Simulation summary

At the SevenNet-l3i5 (machine-learned potential) level, Hf4CN3 (#65) shows a unit cell volume of 190.2 Å³ and a number of formula units Z of 2. At the DFT (PBEsol) level, HgZnO2 (#160) shows a unit cell volume (hexagonal axes) of 338.6 Å³, a number of formula units Z of 6 and a volume per atom of 14.11 Å³. According to HSE06 hybrid DFT, Y3Pd2Cu (P4/mmm) has a unit cell volume of 128.9 Å³ and a number of formula units Z of 1. At the r2SCAN meta-GGA level, Cd4CCl4 (#139) shows a unit cell volume of 349.7 Å³, a number of atoms in the cell of 18 and a volume per atom of 19.43 Å³. According to DFT (PBE), Y2Sc3In3N8 (#35) has a unit cell volume (32 atoms) of 414.2 Å³. At the r2SCAN meta-GGA level, SrCdSn (P-62m) shows a unit cell volume (Z = 3) of 263.0 Å³. According to r2SCAN meta-GGA, YMnAl3 (Pnma) has a unit cell volume of 374.6 Å³ and a number of formula units Z of 4. According to DFT (PBEsol), Lu6IrTeSe (P-62c) has a unit cell volume of 417.3 Å³, a number of atoms in the cell of 18 and a volume per atom of 23.18 Å³. At the r2SCAN meta-GGA level, Sr23Ca8AgO32 (#123) shows a unit cell volume of 1041 Å³ and a number of formula units Z of 1. At the r2SCAN meta-GGA level, RbNaPb2SbAs (#8) shows a unit cell volume of 826.3 Å³ and a number of atoms in the cell of 24. At the PBE+D4 level, S (#152) shows a unit cell volume (3 atoms) of 68.62 Å³ and a volume per atom of 22.87 Å³. According to r2SCAN meta-GGA, Lu2PtH2 (#164) has a unit cell volume of 76.35 Å³, a number of atoms in the cell of 5 and a volume per atom of 15.27 Å³.